First-principles data

* Na2PbS2 (P-3m1): r2SCAN unit cell volume (Z = 1) 122.1 Å³
* tetragonal Ca$_{4}$GeP (P4/mmm): HSE06 unit cell volume (6 atoms) 172.4 Å³
* tetragonal ReCrFeO$_{6}$ (P$\bar{4}$2$_{1}$m): r²SCAN+rVV10 unit cell volume 184.3 Å³, number of atoms in the cell 18
* RbMg2Zn2Bi3 (R-3m): PBEsol unit cell volume (hexagonal axes, Z = 3) 732.1 Å³
* trigonal Er$_{2}$O$_{2}$Se (P$\bar{3}$m1): r2SCAN (remark: doubtful: the cell isn't fully relaxed) unit cell volume (5 atoms) 84.70 Å³
* Ni9FeSn2 (Immm): PBEsol unit cell volume 284.3 Å³, number of formula units Z 2, volume per atom 11.84 Å³
* tetragonal SiC (P$\bar{4}$m2): PET-OMat-S (machine-learned potential) unit cell volume 86.18 Å³, number of atoms in the cell 8
* orthorhombic Ir$_{5}$Ta (Cmmm): vdW-DF2 unit cell volume (Z = 2) 194.6 Å³
* cubic ZnCdAc$_{2}$ (Fm$\bar{3}$m): r2SCAN unit cell volume 509.8 Å³, number of formula units Z 4
* rutile SnO$_{2}$: rigid-ion Morse (force field) unit cell volume 71.80 Å³, number of formula units Z 2
* monoclinic FeNaO$_{2}$ (C2/m): AM05 unit cell volume 84.27 Å³, number of atoms in the cell 8
* Ti2In (P63/mmc): LDA unit cell volume 104.7 Å³, number of formula units Z 2
* In<sub>5</sub>GaAlP<sub>7</sub> (R3m): PET-OMat-S (machine-learned potential) unit cell volume (hexagonal axes, 42 atoms) 1041 Å³, volume per atom 24.79 Å³
* tetragonal BeHo$_{5}$S$_{4}$ (I4/m): r2SCAN unit cell volume (20 atoms) 418.0 Å³
* hexagonal Mo$_{3}$In$_{2}$N$_{6}$ (P6$_{3}$/mcm): r2SCAN unit cell volume (22 atoms) 250.4 Å³, volume per atom 11.38 Å³
* rhombohedral InSb (R$\bar{3}$m): r²SCAN+rVV10 unit cell volume (hexagonal axes) 1220 Å³, number of formula units Z 18, volume per atom 33.90 Å³
* HgZnSe2 (P3m1): PBEsol unit cell volume 102.3 Å³, number of formula units Z 1
* tetragonal MgGeSe$_{2}$ (P4mm): rVV10 unit cell volume 105.1 Å³, number of atoms in the cell 4
* Ge: PW91 unit cell volume (8 atoms) 191.2 Å³, volume per atom 23.90 Å³
* Ca2MgAu4Ga3 (P-4m2): r2SCAN unit cell volume (Z = 1) 207.2 Å³
* Ga3NP2 (P3m1): LDA unit cell volume 99.88 Å³, number of formula units Z 1
* monoclinic SbPS$_{3}$ (P2$_{1}$/c): r²SCAN+rVV10 unit cell volume (20 atoms) 490.6 Å³, volume per atom 24.53 Å³
* tetragonal SnAg$_{6}$SO$_{8}$ (I4$_{1}$/amd): r2SCAN unit cell volume 930.6 Å³, number of formula units Z 4
* MgCdCu2O4 (Cmmm): r2SCAN unit cell volume 163.1 Å³, number of atoms in the cell 16, volume per atom 10.19 Å³
* NaYS2 (P-3m1): SOGGA unit cell volume (4 atoms) 89.38 Å³
* EuMg<sub>2</sub>Sb<sub>2</sub> (P-3m1): HSEsol unit cell volume 145.1 Å³, number of formula units Z 1, volume per atom 29.02 Å³
* cubic PdK$_{2}$H$_{6}$ (Fm$\bar{3}$m): r2SCAN unit cell volume 538.1 Å³, number of formula units Z 4
* Heusler SnVNi$_{2}$ (Fm$\bar{3}$m): PBEsol unit cell volume (Z = 4) 211.9 Å³
* monoclinic CaBaCl$_{4}$ (C2/c): r²SCAN+rVV10 unit cell volume 715.0 Å³, number of formula units Z 4
* hexagonal Al$_{3}$Ag$_{2}$La (P6/mmm): r2SCAN unit cell volume (Z = 1) 119.1 Å³
* TiMo2Si2C5 (P3m1): PBEsol unit cell volume (Z = 1) 117.0 Å³
* Au3Cu3Ga2 (Pmmm): HSE06 (remark: doubtful: it relaxed to a cell whose proportions differ from the given one's by over 8%) unit cell volume (8 atoms) 119.6 Å³, volume per atom 14.94 Å³